Simulation summary

ZnCoVO4 (Imma, no. 74) | r2SCAN+U | cell volume V 294.8 Å³ | number of atoms in the cell 28
Ca2MgS3 (Immm, no. 71) | SevenNet-l3i5 (machine-learned potential) | unit cell volume 259.0 Å³ | number of atoms in the cell 12
ScInAl2N4 (P2/m, no. 10) | DFT-PBEsol | unit cell volume (8 atoms) 80.67 Å³ | volume per atom 10.08 Å³
CoCu7In4 (P-3m1, no. 164) | DFT-r2SCAN | volume of the unit cell 174.6 Å³ | number of formula units Z 1
Cu4Co3RhO8 (R-3m, no. 166) | r2SCAN+U | unit cell volume (hexagonal axes) 494.9 Å³ | number of atoms in the cell 48
PuCo2 (Fd-3m, no. 227) | DFT-r2SCAN (remark: doubtful: the cell isn't fully relaxed) | unit cell volume 350.2 Å³ | number of atoms in the cell 24 | volume per atom 14.59 Å³
CGeSi (P3m1, no. 156) | DFT-PBEsol | cell volume 168.3 Å³ | number of atoms in the cell 12
Cu7Ag (Cmmm, no. 65) | DFT-r2SCAN | unit cell volume (Z = 2) 195.4 Å³ | volume per atom 12.21 Å³